| formula | space group | theory | ρλ product along the least favorable axis [×10⁻¹⁶ Ω m²] |
|---|---|---|---|
| InZn3Sr3 | Cmcm | r2SCAN | 58.2 |
| AuRh2Ca5 | I4/mcm | r2SCAN | 32.1 |